Calculated properties

potassium strontium uranium chloride (K₂SrUCl₈) (space group P2/m) / r2SCAN+U / net magnetic moment μ 0.17 μ_B/atom
lithium metagermanate (space group Cmc2₁) / HSEsol / net magnetic moment μ 0.00 μ_B/atom
HfTiReAu (space group P4/nmm) / DFT-r2SCAN / net magnetic moment μ 0.00 μ_B/atom
Ta₂MnFe intermetallic (space group P4/mmm) / rVV10 / net magnetic moment μ 0.18 μ_B/atom